Calculated properties

Within PET-OMat-S (machine-learned potential), Hf4Zn3 (space group P6/mmm) is found to have a volume of the conventional unit cell (7 atoms) of 129.1 Å³.
FeIr3 (space group Pm-3m) was studied in MS-B86bl, where its cell volume (4 atoms) equals 54.29 Å³.
Hf3IrZn2 (space group P-3m1) was studied in r²SCAN, where its cell volume equals 105.4 Å³ and its number of formula units Z equals 1.
Within PET-OMat-S (machine-learned potential), YCoPb5 (space group P4/mmm) is found to have a unit-cell volume of 187.8 Å³, a number of atoms in the cell of 7 and a volume per atom of 26.83 Å³.
TiRu2Al5 (space group Cm) was studied in r²SCAN, where its volume of the conventional unit cell equals 238.5 Å³ and its number of formula units Z equals 2.
Ir2RhPt (space group Pmm2) was studied in GGA-PBEsol, where its volume of the conventional unit cell (Z = 1) equals 56.54 Å³.
Within vdW-DF2, lonsdaleite-type Sn is found to have a volume of the conventional unit cell of 161.9 Å³ and a number of atoms in the cell of 4.
C12H8AuN5O3 (space group C2) was studied in r2SCAN+D3(BJ)-ATM, where its unit cell volume (58 atoms) equals 659.1 Å³.
Within PET-OMat-S (machine-learned potential), WAl (space group Cmmm) is found to have a volume of the conventional unit cell (4 atoms) of 61.85 Å³.
Within GGA-PBE, Cs2CuInBr6 (space group I4/mmm) is found to have a unit cell volume of 700.9 Å³ and a number of atoms in the cell of 20.
Within GGA-PBEsol, Cu2HgSiSe2Te2 (space group C2) is found to have a unit-cell volume (Z = 2) of 393.3 Å³.
Within r2SCAN0, Ca7Ag(O2)8 (space group P1) is found to have a conventional cell volume of 297.1 Å³ and a number of formula units Z of 1.